FeSi-type OsSi (P213)
functional: r2SCAN with spin–orbit coupling
remark: The undoped crystal's own electrons and holes change the coefficient by 10 μV/K or more up to 10¹⁸ per cm³ at 300 K, up to 10²⁰ at 600 K and up to 10²⁰ at 900 K, and the second set's often at heavier doping and lower temperature too. Those values hang on the gap, and on giving electrons and holes the same relaxation time. HSE06 gives these bands a gap of 0.77 eV
undoped conductivity over relaxation time (300 K): 0.019 ×10¹⁸ per Ω m s
undoped conductivity over relaxation time (600 K): 0.87 ×10¹⁸ per Ω m s
undoped conductivity over relaxation time (900 K): 3.7 ×10¹⁸ per Ω m s